orthorhombic Pt3Sr2 (Cmce, #64)
functional: r2SCAN
energy above hull: 0.0 meV/atom
cohesive energy: 5.07 eV/atom
states at Fermi level: 0.26 per eV per atom
unenhanced Sommerfeld coefficient: 3.10 mJ/(mol K²)
density: 10.89 g/cm³
formation energy with spin-orbit coupling: -0.905 eV/atom

trigonal Mn2NiO6 (P-31m, #162)
functional: r2SCAN+U
vibrational entropy (50 K): 4.5 J/(mol K)
vibrational entropy (100 K): 25.2 J/(mol K)
vibrational entropy (200 K): 85.5 J/(mol K)
vibrational entropy (298 K): 144.0 J/(mol K)
vibrational entropy (600 K): 276.3 J/(mol K)
vibrational entropy (1000 K): 385.2 J/(mol K)

Mo2S3 (P21/m)
functional: r2SCAN
energy above hull: 63 meV/atom
cohesive energy: 4.84 eV/atom
states at Fermi level: 0.33 per eV per atom
unenhanced Sommerfeld coefficient: 3.90 mJ/(mol K²)
density: 5.73 g/cm³
lab value: density = 5.91 g/cm³ (monoclinic)

HfNi4P2 (P42/mnm)
functional: PBEsol+DMFT at 600 K with a fixed double counting
magnetic ions' share of the states at the poorer edge of the gap by DMFT, taken as 0 if there is no gap or a wide band sets it: 0.00 %
electronic heat capacity coefficient by DMFT: 18.41 mJ/(mol K²)

orthorhombic Ba2Pd3Zn5 (Ibam, #72)
functional: r2SCAN
energy above hull: 45 meV/atom
cohesive energy: 2.83 eV/atom
states at Fermi level: 0.38 per eV per atom
unenhanced Sommerfeld coefficient: 9.1 mJ/(mol K²)
density: 7.19 g/cm³

Ca2CuP2 (C2/m)
functional: r2SCAN
energy above hull: 75 meV/atom
cohesive energy: 4.00 eV/atom
states at Fermi level: 0.07 per eV per atom
unenhanced Sommerfeld coefficient: 0.85 mJ/(mol K²)
density: 3.39 g/cm³

cubic AgNi2Pb (Fm-3m, #225)
functional: PBEsol+DMFT
electronic heat capacity coefficient γ: 7.276 mJ/(mol K²)

cubic AgCo7 (Fm-3m, #225)
functional: PBEsol+DMFT
electronic heat capacity coefficient γ: 243.84 mJ/(mol K²)